Simulation summary

HgAl2Se4 (Fd-3m) / r²SCAN / Se quadrupolar asymmetry parameter ηQ: 0.00
RbLiPbCl6 (P312, no. 149) / r2SCAN+rVV10 / Pb quadrupolar asymmetry parameter ηQ: 0.00 / Vzz at the Cl nucleus: 18.4 ×10²¹ V/m² / Cl quadrupolar asymmetry parameter ηQ: 0.17 / magnitude of the Cl quadrupole coupling constant: 36.3 MHz / highest NQR transition frequency for Cl: 18.3 MHz
La2Pd4AuSb3 (P-4m2) / r²SCAN / La quadrupolar asymmetry parameter ηQ: 0.96
Ir2NbGa (P4/mmm, no. 123) / r²SCAN / Nb quadrupolar asymmetry parameter ηQ: 0.00 / Vzz at the Ga nucleus: -1.92 ×10²¹ V/m² / Ga quadrupolar asymmetry parameter ηQ: 0.00